Within a dielectric-dependent hybrid + spin-orbit coupling, KTaxNb1−xO3 (x = 0.5)/AgTaO3, pseudomorphic on KTa0.5Nb0.5O3(001) (remark: this method failed a lab check: barrier for electrons) is found to have an electron barrier from the first layer into the second of 0.519 eV.
AlxGa1−xN (x = 0.75)/AlxGa1−xN (x = 0.875), pseudomorphic on AlN(0001) was studied in HSE06 + spin-orbit coupling, where its electron barrier from the first layer into the second equals 0.210 eV, its calculated first layer's gap equals 5.042 eV and its calculated second layer's gap equals 5.327 eV.
Within HSE06 + spin-orbit coupling, Ge/Si1−xGex (x = 0.5625), pseudomorphic on Si(001) is found to have an electron barrier from the first layer into the second of -0.195 eV, a hole barrier from the first layer into the second of 0.473 eV, a calculated first layer's gap of 0.455 eV and a calculated second layer's gap of 0.733 eV.
In0.3125Al0.6875As0.75P0.25/GaAs, pseudomorphic on GaAs(001) was studied in HSE06 + spin-orbit coupling, where its electron barrier from the first layer into the second equals -0.176 eV, its hole barrier from the first layer into the second equals -0.359 eV, its calculated first layer's gap equals 1.839 eV and its calculated second layer's gap equals 1.304 eV.
Within HSE06 + spin-orbit coupling, In0.625Al0.1875Ga0.1875As/In0.4375Al0.125Ga0.4375As, pseudomorphic on InP(001) is found to have an electron barrier from the first layer into the second of 0.0333 eV, a hole barrier from the first layer into the second of -0.0520 eV, a calculated first layer's gap of 0.856 eV and a calculated second layer's gap of 0.837 eV.
Within HSE06 + spin-orbit coupling, InAs1−xPx (x = 0.25)/InP1−xSbx (x = 0.125), pseudomorphic on InP0.875Sb0.125(001) is found to have an electron barrier from the first layer into the second of 0.247 eV, a hole barrier from the first layer into the second of 0.109 eV, a calculated first layer's gap of 0.558 eV and a calculated second layer's gap of 0.915 eV.
Within HSE06 + spin-orbit coupling, InxGa1−xAs (x = 0.3125)/In0.25Al0.75As0.25P0.75, pseudomorphic on In0.25Ga0.75As(001) is found to have an electron barrier from the first layer into the second of 0.371 eV, a hole barrier from the first layer into the second of 0.617 eV, a calculated first layer's gap of 0.809 eV and a calculated second layer's gap of 1.80 eV.
HgxMg1−xTe (x = 0.5)/HgxMg1−xTe (x = 0.1875), pseudomorphic on CdTe(001) was studied in HSE06 + spin-orbit coupling, where its electron barrier from the first layer into the second equals 0.502 eV, its hole barrier from the first layer into the second equals 0.343 eV, its calculated first layer's gap equals 1.164 eV and its calculated second layer's gap equals 2.010 eV.